According to r2SCAN+rVV10, C16H11N3PtS4 (P-1) has a volume per atom of 11.4 A^3/atom. At the r2SCAN shifted to the HSE06 gap level, LaCm(PO4)2 (No. 119) shows a direct absorption onset at α = 1 μm⁻¹ of 7.08 eV, a calculated excess of the optical onset over the energy gap of 0.18 eV, a direct absorption onset at α = 10 μm⁻¹ of 7.26 eV, an α at 589 nm (direct transitions only) of 0.00 per μm and an ideal solar cell efficiency for a 0.5 μm thick absorber with direct absorption only of 0.0 %. According to r2SCAN+rVV10, bismuth telluride (No. 164) has an E_hull of 0.0 meV per atom, a cohesive energy (E_coh) of 2.79 eV atom⁻¹, a density of 7.46 g/cc and a ΔEf with SOC of -0.186 eV atom⁻¹. As measured, Bi2Te3 (R-3m) has a cohesive energy of 2.34 eV per atom (heats of formation), a density of 7.8587 g/cm³ (293 K, maximum-melting composition, slightly Bi-rich) and a formation enthalpy of -77.38 kJ/mol, or -0.1604 eV/atom (273 K, metal solution calorimetry). At the r2SCAN with HSE06 band edges level, Ce on Ca's site in CaAlO(BO3) (Ccc2) (remark: further charges may be stable) shows a ZPL energy for electron capture by the +2 charge state of 4.55 eV, a structural relaxation energy after a defect of charge +2 captures an electron of 1.13 eV, an average phonon energy for electron capture in charge state +2 of 85 meV, a lower limit of the Huang-Rhys parameter for electron capture at q = +2 of 13.4, a classical electron capture barrier for charge state +2 of 2.58 eV and an emission maximum assuming radiative electron capture by a center of charge +2 of 3.42 eV.